DFT results

## Cu4ZrCd (space group F-43m, no. 216)
r2SCAN+rVV10 results
conventional cell volume (24 atoms): 338.7 Å³
volume per atom: 14.11 Å³